Simulation summary

According to r2SCAN meta-GGA, GdP₅ (space group P2₁/m) (calculated at 300 K) has a phonon frequency below which 50% of the heat is carried for a grain size of 100 nm of 70 1/cm and a phonon frequency below which 90% of the heat is carried for a grain size of 100 nm of 170 1/cm.
According to r2SCAN+rVV10, Bi₆MnTe₁₀ (space group R3̄m) (calculated at 300 K) has a phonon frequency below which 50% of the heat is carried for a grain size of 100 nm of 33 1/cm and a phonon frequency below which 90% of the heat is carried for a grain size of 100 nm of 89 1/cm.
At the r2SCAN+rVV10 level, CdAlSbSe (space group R3m) (calculated at 300 K) shows a phonon frequency below which 50% of the heat is carried for a grain size of 100 nm of 58 1/cm and a phonon frequency below which 90% of the heat is carried for a grain size of 100 nm of 102 1/cm.
According to r2SCAN+rVV10, MgSb2S4 (space group C2/m) (at 300 K) has a phonon frequency below which 50% of the heat is carried for a grain size of 100 nm of 54 1/cm and a phonon frequency below which 90% of the heat is carried for a grain size of 100 nm of 170 1/cm.
At the r2SCAN meta-GGA level, sodium electro-sodalite (Na₄Al₃Si₃O₁₂) (calculated at 600 K) shows a phonon frequency below which 50% of the heat is carried for a grain size of 100 nm of 58 1/cm and a phonon frequency below which 90% of the heat is carried for a grain size of 100 nm of 391 1/cm.
According to r2SCAN meta-GGA, Tm2OS2 (space group P21/c) (at 600 K) has a phonon frequency below which 50% of the heat is carried for a grain size of 100 nm of 52 1/cm and a phonon frequency below which 90% of the heat is carried for a grain size of 100 nm of 156 1/cm.
At the r2SCAN meta-GGA level, PdP2 (space group C2/c) (at 600 K) shows a phonon frequency below which 50% of the heat is carried for a grain size of 100 nm of 99 1/cm and a phonon frequency below which 90% of the heat is carried for a grain size of 100 nm of 194 1/cm.
At the r2SCAN meta-GGA level, NbCoGe (space group F4̄3m) (calculated at 600 K) shows a phonon frequency below which 50% of the heat is carried for a grain size of 100 nm of 153 1/cm and a phonon frequency below which 90% of the heat is carried for a grain size of 100 nm of 228 1/cm.
According to r2SCAN meta-GGA, Ga2(SeO3)3 (space group P63/m) (at 300 K) has a phonon frequency below which 50% of the heat is carried for a grain size of 100 nm of 57 1/cm and a phonon frequency below which 90% of the heat is carried for a grain size of 100 nm of 166 1/cm.
At the r2SCAN meta-GGA level, SrHfN₂ (space group P4/nmm) (calculated at 300 K) shows a phonon frequency below which 50% of the heat is carried for a grain size of 100 nm of 101 1/cm and a phonon frequency below which 90% of the heat is carried for a grain size of 100 nm of 466 1/cm.
According to r2SCAN meta-GGA, Ca₉O₂F₁₄ (space group P3̄) (calculated at 300 K) has a phonon frequency below which 50% of the heat is carried for a grain size of 100 nm of 71 1/cm and a phonon frequency below which 90% of the heat is carried for a grain size of 100 nm of 205 1/cm.
According to r2SCAN meta-GGA, Ca₂Pd₃O₈ (space group C2/m) (calculated at 600 K) has a phonon frequency below which 50% of the heat is carried for a grain size of 100 nm of 98 1/cm and a phonon frequency below which 90% of the heat is carried for a grain size of 100 nm of 233 1/cm.